According to r2SCAN, RbFeCrS3 (P21/m) has a calculated width of the forbidden gap in the insulating spin sub-band of 1.65 eV.
At the r2SCAN+rVV10 level, Rb2U2ZrSe6 (C2/m) shows a calculated width of the forbidden gap in the insulating spin sub-band of 2.30 eV.